Cs₄P₂Se₆·4H₂O (space group Pnnm) | r2SCAN meta-GGA | electron density-of-states effective mass: 1.2 m0 | effective DOS Nc (T = 300 K): 3.4e+19 per cm³ | energy offset of the second conduction band from the first: 0.00 eV | effective mass (holes): 1.8 m0 | hole DOS mass mdh: 2.3 m0 | Nv at room temperature: 8.6e+19 per cm³
BiBa₃N₂ (space group Cmcm) | r2SCAN+rVV10 | electron density-of-states effective mass: 0.59 m0 | effective DOS Nc (T = 300 K): 1.2e+19 per cm³ | energy separation to the next conduction band of the same spin: 0.11 eV | effective mass (holes): 1.5 m0 | hole DOS mass mdh: 2.5 m0 | Nv at room temperature: 9.8e+19 per cm³
Na₆O₉Se₂ (space group Fm3̄m) | r2SCAN meta-GGA | electron density-of-states effective mass: 0.51 m0 | effective DOS Nc (T = 300 K): 9.1e+18 per cm³ | energy offset of the second conduction band from the first: 2.24 eV | VB1–VB2 splitting: 0.00 eV
PbNaIF₂ (space group Cmcm) | r2SCAN meta-GGA | electron density-of-states effective mass: 0.86 m0 | effective DOS Nc (T = 300 K): 2e+19 per cm³ | energy offset of the second conduction band from the first: 0.64 eV | effective mass (holes): 0.83 m0 | hole DOS mass mdh: 5.0 m0 | Nv at room temperature: 2.8e+20 per cm³
Rb2CeAu2Se4 (space group C2/m) | r2SCAN+rVV10 | electron density-of-states effective mass: 26 m0 | effective DOS Nc (T = 300 K): 3.3e+21 per cm³ | energy offset of the second conduction band from the first: 0.00 eV | effective mass (holes): 1.1 m0 | hole DOS mass mdh: 3.0 m0 | Nv at room temperature: 1.3e+20 per cm³
monoclinic trilithium diindium tris(phosphate) | r2SCAN meta-GGA | electron density-of-states effective mass: 0.56 m0 | effective DOS Nc (T = 300 K): 1.1e+19 per cm³ | energy offset of the second conduction band from the first: 0.71 eV | effective mass (holes): 9.5 m0 | hole DOS mass mdh: 13 m0 | Nv at room temperature: 1.2e+21 per cm³
Pu₂YTl₃S₆ (space group C2/m) | r2SCAN+rVV10 | electron density-of-states effective mass: 17 m0 | effective DOS Nc (T = 300 K): 1.7e+21 per cm³ | energy separation to the next conduction band of the same spin: 0.00 eV | hole DOS mass mdh: 21 m0 | Nv at room temperature: 2.4e+21 per cm³ | energy separation to the next valence band of the same spin: 0.00 eV
MgCa₂BaCl₈ (space group P2/m) | r2SCAN+rVV10 | electron density-of-states effective mass: 0.58 m0 | effective DOS Nc (T = 300 K): 1.1e+19 per cm³ | energy offset of the second conduction band from the first: 0.41 eV | effective mass (holes): 6.2 m0 | hole DOS mass mdh: 9.1 m0 | Nv at room temperature: 6.9e+20 per cm³
K3Sm2TbSe6 (space group C2/m) | r2SCAN+rVV10 | electron density-of-states effective mass: 1.3 m0 | effective DOS Nc (T = 300 K): 3.9e+19 per cm³ | energy offset of the second conduction band from the first: 0.37 eV | effective mass (holes): 0.71 m0 | hole DOS mass mdh: 1.4 m0 | Nv at room temperature: 4e+19 per cm³
Fe3Am(BO3)4 (space group C2) | r2SCAN+U | electron density-of-states effective mass: 14 m0 | effective DOS Nc (T = 300 K): 1.4e+21 per cm³ | energy separation to the next conduction band of the same spin: 0.63 eV | hole DOS mass mdh: 18 m0 | Nv at room temperature: 1.9e+21 per cm³ | energy separation to the next valence band of the same spin: 0.08 eV
C₁₃H₉Cl₂NO₃S (space group P1̄) | r2SCAN+rVV10 | electron density-of-states effective mass: 8.5 m0 | effective DOS Nc (T = 300 K): 6.3e+20 per cm³ | energy offset of the second conduction band from the first: 0.01 eV | effective mass (holes): 15 m0 | hole DOS mass mdh: 10 m0 | Nv at room temperature: 8e+20 per cm³
C₂₀H₂₀CoN₆O₁₀ (space group P1̄) | r2SCAN+rVV10 | electron density-of-states effective mass: 8.2 m0 | effective DOS Nc (T = 300 K): 5.9e+20 per cm³ | energy separation to the next conduction band of the same spin: 0.02 eV | separation between Ec↑ and Ec↓: 0.00 eV | hole DOS mass mdh: 11 m0 | Nv at room temperature: 9.4e+20 per cm³